Simulation summary

Task: estimate the r²SCAN+rVV10 result for NaAgIn2Te4 (I-42m).
Answer: volume of the unit cell 564.2 Å³ and number of formula units Z 2

Task: estimate the DFT (PBEsol) result for Y2In2S (R-3m).
Answer: volume of the unit cell (hexagonal axes, Z = 3) 382.5 Å³